Formula  Space group  Functional  Remark  Net magnetic moment [μB/formula unit]
elpasolite LaNaCs2F6  -  DFT (r2SCAN)  -  0.00
tetragonal Pd2LaP2  I4/mmm  DFT (r2SCAN)  -  0.00
monoclinic HfVF7  P2_1  DFT (r2SCAN)  another spin order may be lower  2.00
ZrV2N3  P4/mmm  DFT (r2SCAN)  another spin order may be lower  3.51
monoclinic Cr2FeTe4  C2/m  hybrid DFT (HSE06)  -  6.59
tetragonal CuLi2BN2  P4_2/mnm  DFT (r2SCAN)  -  0.00
Cu5Ge2S7  C2  hybrid DFT (HSE06)  -  0.00
α-GeTe  -  DFT (r2SCAN)  -  0.00
tetragonal Pd6MnZn  P4/mmm  DFT (r2SCAN)  other calculations of this phase find no net moment  5.08
cubic RuMn7  Im-3m  DFT (PBEsol)  another spin order may be lower  8.60
tetragonal V4CaO9  P4/n  r2SCAN+U  the magnetic order is undecided  0.00
tetragonal Al2NiCo  P4/mmm  DFT (LDA)  -  0.26